First-principles data

At the r2SCAN meta-GGA level, W5TiN6 (P3m1) shows a density of states N(E) averaged over approximately EF ± 0.4 eV of 0.556 states/eV per atom.

At the PET-OMat-S (machine-learned potential) level, Mn5Fe4Rh (P4/mmm) shows a GH of 73.65 GPa, a Young's modulus (Voigt–Reuss–Hill average) of 197.4 GPa, a c11 of 248.3 GPa, a c12 of 172.4 GPa, a c13 of 187.0 GPa and a c33 of 272.0 GPa.

At the r2SCAN meta-GGA level, Eu2FeH6 (Fm-3m) (under biaxial strain of +1% in the (001) plane, other dimensions fixed) shows a max. atomic spin moment ms of 6.807 Bohr magnetons, an energy difference ΔE with respect to the unstrained lattice of 0.972 meV/atom and a half-trace of the in-plane stress tensor (compression negative) of 1.430 GPa.

At the r²SCAN+rVV10 level, Y6PdBr10 (P-1) shows a convex hull distance ΔE_hull of 14 meV/atom, an atomisation energy per atom of 4.47 eV/atom and a theoretical density of 4.57 g cm⁻³.

At the HSE06 hybrid DFT level, MgZn2As2 (P-3m1) shows a theoretical minimum direct band gap of 1.556 eV and a reciprocal of the direction-averaged inverse hole effective mass of 0.203 m_e.

At the r²SCAN+rVV10 level, SnSeS (C2/m) (300 K) shows a κL ∥ a (within one 100 nm grain) of 0.91 W/mK, a single-grain lattice thermal conductivity κl (b axis, 100 nm grain) of 7.0 W/mK and a grain-interior phonon thermal conductivity parallel to c at 100 nm grain size of 7.0 W/mK.

According to PET-OMAD-S (machine-learned potential), RuRh (P4/mmm) has a volume per atom of 13.4 Å³ per atom.

According to r²SCAN+D3(BJ), Ag2AlGaO4 (P-3m1) (3/3 SL) has a reciprocal of the direction-averaged inverse hole effective mass of 1.005 m_e.

At the r2SCAN meta-GGA level, a defect pair of a B-for-Ga substitution and a C-for-Ga substitution in hexagonal gallium nitride shows a minimum energy found with respect to the nearest pair for charge +1 and defect–defect distance 4.5 Å of 0.55 eV.

According to r2SCAN meta-GGA, TiCoIrGe (I-4m2) has a modulus of elasticity in shear of 82.7 GPa, a modulus of elasticity of 222 GPa, a Poisson's ratio of 0.34, a theoretical density of 11.6 g cm⁻³, a bulk modulus (K) of 233 GPa and a universal anisotropy index (5G_V/GR + KV/KR − 6) of 1.4.

At the r²SCAN shifted to the HSE06 gap level, TlAgF2 (Amm2) shows a theoretical offset of the absorption onset above the band gap of 0.19 eV, a direct absorption edge (α = 10 μm⁻¹) of 2.55 eV, an optical absorption coefficient for vertical transitions at a wavelength of 589 nm of 0.00 per μm and a theoretical maximum power conversion efficiency of a 0.5 μm thick solar cell from direct absorption of 13.0 %.

According to r²SCAN+U, Fe2O(SO4)2 (C2/m) has a C44 of 38.4 GPa, a C55 of 31.3 GPa, a C66 of 38.2 GPa, a C15 of -14.9 GPa, a C25 of -10.4 GPa and a C35 of -10.6 GPa.

According to r²SCAN+rVV10, C13H9CoN5O5 (C2/c) has a pressure derivative of the band gap of -29.3 meV/GPa, a theoretical band-gap deformation potential dE_g/d ln V of 0.73 eV, a theoretical rate of change of the minimum vertical gap with the natural logarithm of volume of 0.74 eV, a logarithmic derivative of the magnetic moment with respect to volume of -0.02 and a bulk modulus (K) of 25.1 GPa.

At the r2SCAN meta-GGA level, the CuIn3P2Se2(001) surface (P-4m2) (remark: may be polar) shows a surface energy γ of 0.91 J/m^2.

According to r2SCAN meta-GGA, wurtzite-derived Mg2PN3 (under uniaxial strain of -1% in the [001] direction) has an energy difference ΔE with respect to the unstrained lattice of 0.523 meV/atom and a uniaxial stress (+ tensile, − compressive) of -1.566 GPa.

At the r2SCAN meta-GGA level, SrIrGa (C2/m) shows an Im ε_inter at ħω = 0.5 eV of 42, an Im ε_inter at ħω = 0.75 eV of 27, an Im ε_inter at ħω = 1 eV of 16, an Im ε_inter at ħω = 1.25 eV of 15, an Im ε_inter at ħω = 1.5 eV of 14 and an Im ε_inter at ħω = 2 eV of 14.

At the r²SCAN+rVV10 level, CsLi2Br3 (Immm) shows an effective hole mass parallel to b of 0.71 m_e, a hole effective mass along the a axis of 1.4 m_e and a mh* along c of 2.5 m_e.

At the r2SCAN meta-GGA level, TaB2 on GaAs(110) shows a γ_int of 1.22 J/m^2.

According to r2SCAN meta-GGA, CuInSiS4 (I-4) (300 K) has a median MFP of heat-carrying phonons of 150 nm, a median vg (heat carriers) of 2.5 km s⁻¹ and a median phonon scattering time for heat-carrying modes of 50 ps.

According to r²SCAN+rVV10, Si30.3Zr3O66.7 glass (remark: a learned potential made the glass; the cells have voids) has a mass per unit volume of 2.44 g cm⁻³.

At the r²SCAN+rVV10 with HSE06 band edges level, interstitial Ca in SrCa2Se3 (P-3m1) (in the growth that favours it most) shows a formation energy E_f of the defect with charge +2 for a Fermi level at the top of the valence band of -1.34 eV, a formation energy E_f of the defect with charge +1 for a Fermi level at the top of the valence band of 1.44 eV and a formation energy E_f of the defect with charge 0 for a Fermi level at the top of the valence band of 4.36 eV.

According to HSE06 hybrid DFT, Na5Fe3F14 (P2_1/c) has a maximum absolute local magnetic moment on Fe (atomic-sphere integration) of 4.11 Bohr magnetons and a maximum absolute local magnetic moment on F (atomic-sphere integration) of 0.11 Bohr magnetons. Experimentally, Na5Fe3F14 (γ, P42212) has an ordered moment of 5.2 μB (for Fe, neutron diffraction).

At the MS1 level, the Ca2ScBiO6(010) surface (P2_1/c) (8.6 Å slab) (remark: doubtful: it includes the strain energy of another functional's geometry) shows a surface energy γ of 1.25 J/m^2.

According to r²SCAN+rVV10, K3YPu2Se6 (C2/m) has a convex hull distance ΔE_hull of 1 meV/atom, an atomisation energy per atom of 4.47 eV/atom, a theoretical density of 5.47 g cm⁻³ and an E_form (SOC) of -1.896 eV/atom.